DFT results

Crystal & Symmetry & Case & Theory & Result \\
\hline
Sc4Zr2Si3B3Se3 & P-62m, hexagonal & (11-22) facet & DFT-r2SCAN & surface formation energy 1.34 J m⁻² \\
ordered ScIn0.5Al0.5 & Pmmm, orthorhombic & - & DFT-r2SCAN & bare conduction-electron plasma energy Ep 3.35 eV; smallest principal value of unscreened ħω_p 2.69 eV; energy of the lowest-lying plasmon 13.60 eV; opaque-surface solar absorptance α_sol 46 %; T_lum (film thickness 10 nm) 27 %; width of the photon-energy range with hyperbolic dispersion 0.00 eV \\
Pb3Ti2O7 & I4/mmm, tetragonal & - & r2SCAN shifted to the HSE06 gap & optical absorption edge at 1 μm⁻¹ (direct transitions only) 3.50 eV; computed blueshift of the absorption onset from the bandgap 0.85 eV; optical absorption edge at 10 μm⁻¹ (direct transitions only) 3.81 eV; optical absorption coefficient for vertical transitions at a wavelength of 589 nm 0.00 per μm; ideal solar cell efficiency for a 0.5 μm thick absorber with direct absorption only 1.1 % \\
Ta5Pd2 & I4/mmm, tetragonal & - & SevenNet-0 (machine-learned potential) & lowest Γ-point phonon frequency excluding acoustic modes (imaginary reported as negative) 52.54 cm-1 \\
CaCrSi4O10 & P4/ncc & - & r2SCAN+U & unsigned quadrupole coupling constant (QCC) of Cr 22.6 MHz; highest-frequency Cr NQR line 11.3 MHz; electric field gradient (EFG) Vzz at silicon nuclei -3.02 ×10²¹ V/m²; Si quadrupolar asymmetry parameter ηQ 0.31 \\
CuMg(SeO4)2 & P21/c, monoclinic & - & DFT-HSE06 & computed band gap Eg 4.21 eV \\
cubic ScSb(100) grown on cubic ZrOS(100) & - & - & r2SCAN+rVV10 & minimum distance across the interface d_min 2.06 angstrom; interface dipole -0.44 eV \\
PbAu2S4 & I41/a & - & DFT-r2SCAN & valence-band hole effective mass within the ab plane 1.0 m_e; hole effective mass along c 3.3 m_e \\